ordered YTe<sub>0.75</sub>Se<sub>0.25</sub> in R-3m, No. 166
functional: r2SCAN+rVV10
interband imaginary permittivity ε″ at 3 eV: 2.2
interband imaginary permittivity ε″ at 5 eV: 7.9

Ho<sub>5</sub>Ni<sub>2</sub>Bi intermetallic in I4/mcm, No. 140
functional: r2SCAN
interband imaginary permittivity ε″ at 0.5 eV: 70
interband imaginary permittivity ε″ at 0.75 eV: 46
interband imaginary permittivity ε″ at 1 eV: 32
interband imaginary permittivity ε″ at 1.25 eV: 26
interband imaginary permittivity ε″ at 1.5 eV: 21
interband imaginary permittivity ε″ at 2 eV: 17

Ca<sub>4</sub>Pt<sub>2</sub>Au intermetallic in R-3m, No. 166
functional: r2SCAN
interband imaginary permittivity ε″ at 3 eV: 9.1
interband imaginary permittivity ε″ at 5 eV: 4.9

Sr<sub>2</sub>Pt<sub>2</sub>Al intermetallic in Immm, No. 71
functional: r2SCAN
interband imaginary permittivity ε″ at 0.5 eV: 63
interband imaginary permittivity ε″ at 0.75 eV: 37
interband imaginary permittivity ε″ at 1 eV: 25
interband imaginary permittivity ε″ at 1.25 eV: 20
interband imaginary permittivity ε″ at 1.5 eV: 14
interband imaginary permittivity ε″ at 2 eV: 9.6

Y<sub>3</sub>Ag<sub>5</sub> intermetallic in P-62m, No. 189
functional: r2SCAN
interband imaginary permittivity ε″ at 0.5 eV: 121
interband imaginary permittivity ε″ at 0.75 eV: 64
interband imaginary permittivity ε″ at 1 eV: 34
interband imaginary permittivity ε″ at 1.25 eV: 19
interband imaginary permittivity ε″ at 1.5 eV: 12
interband imaginary permittivity ε″ at 2 eV: 13

Y2Ru3Si5 in Ibam
functional: r2SCAN
interband imaginary permittivity ε″ at 3 eV: 13
interband imaginary permittivity ε″ at 5 eV: 12

Sr<sub>4</sub>LaIn<sub>5</sub> intermetallic in P4/mmm, No. 123
functional: r2SCAN
interband imaginary permittivity ε″ at 3 eV: 6.1
interband imaginary permittivity ε″ at 5 eV: 4.5

Y<sub>3</sub>Cu<sub>2</sub>Ga<sub>7</sub> intermetallic in R-3m, No. 166
functional: r2SCAN
interband imaginary permittivity ε″ at 0.5 eV: 40
interband imaginary permittivity ε″ at 0.75 eV: 27
interband imaginary permittivity ε″ at 1 eV: 22
interband imaginary permittivity ε″ at 1.25 eV: 28
interband imaginary permittivity ε″ at 1.5 eV: 32
interband imaginary permittivity ε″ at 2 eV: 33